DFT results

formula & symmetry & case & theory & superconducting critical temperature T$_{c}$ (isotropic Migdal–Eliashberg, r2SCAN, with any spin–orbit coupling correction) [K] \\
\hline
magnesium cobalt boride Mg$_{2}$CoB$_{6}$ & Pmma & spin-orbit: if heavy & isotropic Eliashberg theory in r2SCAN & 0.0 \\
lanthanum boride LaB$_{12}$ & Fm$\bar{3}$m & spin-orbit: if heavy & isotropic Eliashberg theory in r2SCAN & 0.0 \\